A vacancy on the P sublattice in Rb2Zn2AsP (P-6m2, hexagonal) (in the growth that favours it most) was studied in r2SCAN+rVV10 with HSE06 band edges (remark: further charges may be stable), where its formation energy (charge +3, Fermi level at VBM) equals 2.26 eV, its formation energy (charge +2, Fermi level at VBM) equals 1.66 eV, its formation energy (charge +1, Fermi level at VBM) equals 1.56 eV and its formation energy (charge -1, Fermi level at VBM) equals 4.15 eV.
In vacancy in Cu2In2SeS3 (C2) (in the growth that favours it most) was studied in r2SCAN with HSE06 band edges (remark: further charges may be stable), where its formation energy (charge 0, Fermi level at VBM) equals 2.47 eV, its formation energy (charge -1, Fermi level at VBM) equals 2.69 eV, its formation energy (charge -2, Fermi level at VBM) equals 3.53 eV and its formation energy (charge -3, Fermi level at VBM) equals 4.28 eV.
Within r2SCAN with HSE06 band edges, a C-for-Sn substitution in Nb2NiRuSn2 (I-42d, tetragonal) (in the growth that favours it most) is found to have a formation energy (charge +4, Fermi level at VBM) of 4.22 eV, a formation energy (charge +3, Fermi level at VBM) of 4.48 eV, a formation energy (charge +1, Fermi level at VBM) of 5.35 eV and a formation energy (charge 0, Fermi level at VBM) of 5.43 eV.
A vacancy on the Si sublattice in wurtzite-kesterite Ag2ZnSiS4 (in the growth that favours it most) was studied in r2SCAN with HSE06 band edges (remark: further charges may be stable), where its formation energy (charge +3, Fermi level at VBM) equals 1.58 eV, its formation energy (charge +2, Fermi level at VBM) equals 0.64 eV, its formation energy (charge +1, Fermi level at VBM) equals 1.42 eV, its formation energy (charge 0, Fermi level at VBM) equals 2.36 eV, its formation energy (charge -1, Fermi level at VBM) equals 3.77 eV and its formation energy (charge -2, Fermi level at VBM) equals 5.58 eV.
Interstitial H in Cd4OS3 (Pmn21) (in the growth that favours it most) was studied in r2SCAN with HSE06 band edges, where its formation energy (charge +1, Fermi level at VBM) equals -0.74 eV and its formation energy (charge 0, Fermi level at VBM) equals 1.00 eV.
A N-for-O substitution in Sr2CaWO6 (P21/c, monoclinic) (site 4e at 0.27 0.73 0.45, in the growth that favours it most) was studied in r2SCAN with HSE06 band edges (remark: further charges may be stable), where its formation energy (charge +3, Fermi level at VBM) equals -2.48 eV, its formation energy (charge +2, Fermi level at VBM) equals -1.70 eV, its formation energy (charge +1, Fermi level at VBM) equals 0.28 eV, its formation energy (charge 0, Fermi level at VBM) equals 2.22 eV and its formation energy (charge -1, Fermi level at VBM) equals 4.19 eV.
Within r2SCAN with HSE06 band edges, a Se-for-P substitution in Cd2GeP4 (Pnma, orthorhombic) (site 4c at 0.1 0.25 0.96, in the growth that favours it most) is found to have a formation energy (charge +1, Fermi level at VBM) of 0.08 eV and a formation energy (charge 0, Fermi level at VBM) of 1.32 eV.
A Ge-for-As substitution in monoclinic SiAs (site 4i at 0.33 0 0.33, in the growth that favours it most) was studied in r2SCAN+rVV10 with HSE06 band edges, where its formation energy (charge +1, Fermi level at VBM) equals 1.30 eV, its formation energy (charge 0, Fermi level at VBM) equals 1.12 eV and its formation energy (charge -1, Fermi level at VBM) equals 1.40 eV.
Within r2SCAN with HSE06 band edges, a Pm-for-Sc substitution in ScAl3C3 (P63/mmc, hexagonal) (in the growth that favours it most) is found to have a formation energy (charge 0, Fermi level at VBM) of 0.28 eV, a formation energy (charge -1, Fermi level at VBM) of 1.20 eV and a formation energy (charge -2, Fermi level at VBM) of 2.22 eV.
A Li-for-Cd substitution in Cd2SeS (P-4m2, tetragonal) (in the growth that favours it most) was studied in r2SCAN+rVV10 with HSE06 band edges, where its formation energy (charge +1, Fermi level at VBM) equals 1.30 eV, its formation energy (charge 0, Fermi level at VBM) equals 1.26 eV and its formation energy (charge -1, Fermi level at VBM) equals 1.34 eV.
A Cl-for-O substitution in YB3O6 (Ibam, orthorhombic) (site 8j at 0.07 0.16 0, in the growth that favours it most) was studied in r2SCAN with HSE06 band edges, where its formation energy (charge +1, Fermi level at VBM) equals -1.83 eV, its formation energy (charge 0, Fermi level at VBM) equals 3.86 eV and its formation energy (charge -1, Fermi level at VBM) equals 7.95 eV.
Within r2SCAN with HSE06 band edges, a H interstitial in Aurivillius-phase Bi2W2O9 (Pbcn, orthorhombic) (in the growth that favours it most) is found to have a formation energy (charge +1, Fermi level at VBM) of -1.90 eV.
A Sb antisite on the S site in Ca2Sb2S5 (P21/c, monoclinic) (site 4e at 0.12 0.19 0.06, in the growth that favours it most) was studied in r2SCAN+rVV10 with HSE06 band edges, where its formation energy (charge +3, Fermi level at VBM) equals 2.22 eV, its formation energy (charge +2, Fermi level at VBM) equals 1.94 eV, its formation energy (charge +1, Fermi level at VBM) equals 2.02 eV, its formation energy (charge 0, Fermi level at VBM) equals 2.37 eV and its formation energy (charge -1, Fermi level at VBM) equals 3.30 eV.
Within r2SCAN+rVV10 with HSE06 band edges, a Nd-for-Zn substitution in MgZnSe2 (R3m, rhombohedral) (in the growth that favours it most) is found to have a formation energy (charge +1, Fermi level at VBM) of -0.31 eV, a formation energy (charge 0, Fermi level at VBM) of 2.42 eV and a formation energy (charge -1, Fermi level at VBM) of 5.58 eV.
Within r2SCAN+rVV10 with HSE06 band edges, S on F's site in Sn3F8 (P21/c) (site 4e at 0.31 0.04 0.14, in the growth that favours it most) is found to have a formation energy (charge 0, Fermi level at VBM) of 1.50 eV and a formation energy (charge -1, Fermi level at VBM) of 3.18 eV.
Within r2SCAN+rVV10 with HSE06 band edges, Zn on In's site in Mg2In2Se5 (P-3m1) (in the growth that favours it most) is found to have a formation energy (charge +1, Fermi level at VBM) of 0.47 eV, a formation energy (charge 0, Fermi level at VBM) of 0.52 eV and a formation energy (charge -1, Fermi level at VBM) of 1.02 eV.